DFT results

Within rSCAN, VTaC2 [#59] is found to have a density of states within about 0.2 eV of the Fermi level of 0.450 states/eV per atom.
Within r2SCAN, MnLaSiN [#129] (-2.4% strain applied along the [001] axis) is found to have a density of states within about 0.2 eV of the Fermi level of 0.563 states/eV per atom, a spin polarisation near the Fermi level of -38.00 % and a largest spin moment on one atom of 2.468 μB.
Bi3In3Pd [#107] was studied in SCAN (remark: doubtful), where its density of states within about 0.2 eV of the Fermi level equals 0.445 states/eV per atom.
MoNi5 [P-62m] was studied in HSE06, where its density of states within about 0.2 eV of the Fermi level equals 0.593 states/eV per atom, its shear modulus (Hill average) equals 74.04 GPa, its Young's modulus (Hill average) equals 201.5 GPa, its elastic constant C11 equals 360.6 GPa, its elastic constant C12 equals 208.1 GPa and its elastic constant C13 equals 152.1 GPa.
Within AM05, Ni2ZrSi5 [#139] is found to have a density of states within about 0.2 eV of the Fermi level of 0.584 states/eV per atom.
In5Au [#65] was studied in r2SCAN, where its density of states within about 0.2 eV of the Fermi level equals 0.456 states/eV per atom.
In3AuBa2 [#8] (P = 2 GPa) was studied in r2SCAN+SOC, where its density of states within about 0.2 eV of the Fermi level equals 0.671 states/eV per atom.
Mn2SbBi [#166] (in the Sc2SbBi lattice) was studied in SOGGA, where its density of states within about 0.2 eV of the Fermi level equals 0.408 states/eV per atom, its mean Fermi velocity equals 6.982 10⁵ m/s, its spin polarisation near the Fermi level equals 32.16 % and its largest spin moment on one atom equals 3.941 μB.
Ni5Co [#123] ((001)-plane biaxial strain: +1%) was studied in r2SCAN-L, where its density of states within about 0.2 eV of the Fermi level equals 1.241 states/eV per atom, its spin polarisation near the Fermi level equals -75.67 % and its largest spin moment on one atom equals 1.743 μB.
L12-ordered Pt3Co (+1.5% strain applied along the [110] axis) was studied in PBEsol (remark: doubtful), where its density of states within about 0.2 eV of the Fermi level equals 1.384 states/eV per atom, its mean Fermi velocity equals 3.307 10⁵ m/s, its spin polarisation near the Fermi level equals -40.49 % and its energy relative to the unstrained cell equals 2.794 meV/atom.
NiIr2Mo3Si3 [#156] (in the Mo3Co2NiSi3 lattice) was studied in BEEF-vdW, where its density of states within about 0.2 eV of the Fermi level equals 0.561 states/eV per atom.
Al3CuPd2 [#123] was studied in WC, where its density of states within about 0.2 eV of the Fermi level equals 0.275 states/eV per atom.